Calculated properties

Y₂AgAu₂ in P4/mbm by r²SCAN -> ⟨q_Bader⟩(Y) 1.78 e, ⟨q_Bader⟩(Ag) -0.49 e, ⟨q_Bader⟩(Au) -1.53 e
Sr2Ru2BP2 in C2/m by r²SCAN -> ⟨q_Bader⟩(Sr) 1.41 e, ⟨q_Bader⟩(Ru) -0.40 e, ⟨q_Bader⟩(B) -0.28 e, ⟨q_Bader⟩(P) -0.86 e
Ba₂Sn₈Bi in P-1 by r²SCAN -> ⟨q_Bader⟩(Ba) 1.19 e, ⟨q_Bader⟩(Sn) -0.27 e, ⟨q_Bader⟩(Bi) -0.25 e
Ni₃ZnB in P6₃/mmc by r²SCAN -> ⟨q_Bader⟩(Ni) -0.08 e, ⟨q_Bader⟩(Zn) 0.33 e, ⟨q_Bader⟩(B) -0.08 e
Rb₂Na₂GeS₄ in C2/c by r2SCAN+rVV10 -> ⟨q_Bader⟩(Rb) 0.82 e, ⟨q_Bader⟩(Na) 0.85 e, ⟨q_Bader⟩(Ge) 1.43 e, ⟨q_Bader⟩(S) -1.19 e
BaPd in Cmcm by r²SCAN -> ⟨q_Bader⟩(Ba) 1.15 e, ⟨q_Bader⟩(Pd) -1.15 e
Sr₂Ga in I4/mmm by r2SCAN+rVV10 -> ⟨q_Bader⟩(Sr) 1.06 e, ⟨q_Bader⟩(Ga) -2.11 e
Nb5Mo4Ni in P4/mmm by r²SCAN -> ⟨q_Bader⟩(Nb) 0.65 e, ⟨q_Bader⟩(Mo) -0.58 e, ⟨q_Bader⟩(Ni) -0.94 e
KAmHfZrO₆ in Cm by r²SCAN -> ⟨q_Bader⟩(K) 0.83 e, ⟨q_Bader⟩(Am) 2.06 e, ⟨q_Bader⟩(Hf) 2.69 e, ⟨q_Bader⟩(Zr) 2.64 e, ⟨q_Bader⟩(O) -1.37 e
K₂BaZn₃F₁₂ in R-3m by r²SCAN -> ⟨q_Bader⟩(K) 0.93 e, ⟨q_Bader⟩(Ba) 1.74 e, ⟨q_Bader⟩(Zn) 1.67 e, ⟨q_Bader⟩(F) -0.72 e
tetragonal potassium azide by r²SCAN -> ⟨q_Bader⟩(K) 0.86 e, ⟨q_Bader⟩(N) -0.29 e
BaSr₁₀Ca₂ in Fmmm by r²SCAN -> ⟨q_Bader⟩(Ba) 1.02 e, ⟨q_Bader⟩(Sr) 0.19 e